Calculations on an interstitial phosphorus atom in Ti3P-type Ta₃Si with DFT-r2SCAN yield a binding energy of one added P atom of -0.62 eV, a volume that one added P atom takes up of 15.2 Å³ and a change of the cell's net moment with one P atom added of 0.00 μB.